Simulation summary

Within r2SCAN + SOC, Heusler Ni2MnSb is found to have a Ni orbital magnetic moment (spin quantization axis along a) of 0.011 Bohr magnetons and a Mn orbital magnetic moment (spin quantization axis along a) of 0.013 Bohr magnetons. Fe1 Ni6 W2 (C2/m) was studied in r2SCAN + SOC, where its Fe orbital moment for magnetization along the b axis equals 0.055 Bohr magnetons. Within r2SCAN + SOC, Fe1 Ga1 Sc1 (Imma) is found to have a Sc orbital moment for magnetization along the b axis of -0.003 Bohr magnetons and an orbital moment per Sc atom (M ∥ c) of -0.003 Bohr magnetons. Within r2SCAN + SOC, CaCr2O4 (Fd-3m) is found to have a Cr orbital magnetic moment (spin quantization axis along a) of -0.025 Bohr magnetons. Fe8 Nb3 Pt1 (P3m1) was studied in r2SCAN + SOC, where its orbital moment per Pt atom (M ∥ c) equals 0.082 Bohr magnetons and its Pt orbital magnetic moment (spin quantization axis along a) equals 0.099 Bohr magnetons. Within r2SCAN + SOC, Co1 Cu1 Ge2 Y1 (I-4m2) is found to have an orbital moment per Co atom (M ∥ c) of 0.073 Bohr magnetons, an orbital moment per Cu atom (M ∥ c) of 0.006 Bohr magnetons, a Co orbital magnetic moment (spin quantization axis along a) of 0.065 Bohr magnetons and a Cu orbital magnetic moment (spin quantization axis along a) of 0.001 Bohr magnetons. Within r2SCAN + SOC, Fe1 Ir1 Zn1 (Cmcm) is found to have an orbital moment per Fe atom (M ∥ c) of 0.076 Bohr magnetons. Within r2SCAN + SOC, Co1 Si2 Sr1 (R-3m) is found to have an orbital moment per Co atom (M ∥ c) of 0.016 Bohr magnetons. Within r2SCAN + SOC, trirutile Cr2MoO6 is found to have an orbital moment per Cr atom (M ∥ c) of -0.027 Bohr magnetons and a Cr orbital magnetic moment (spin quantization axis along a) of -0.026 Bohr magnetons. Within r2SCAN + SOC, Mn2MoAl (Fm-3m) is found to have a Mn orbital magnetic moment (spin quantization axis along a) of 0.007 Bohr magnetons and a Mo orbital magnetic moment (spin quantization axis along a) of -0.011 Bohr magnetons. V4WPt5 (P4/mmm) was studied in r2SCAN + SOC, where its orbital moment per W atom (M ∥ c) equals -0.011 Bohr magnetons and its W orbital magnetic moment (spin quantization axis along a) equals -0.011 Bohr magnetons. Within r2SCAN + SOC, NiPtAu2 (P4mm) is found to have an orbital moment per Ni atom (M ∥ c) of 0.038 Bohr magnetons.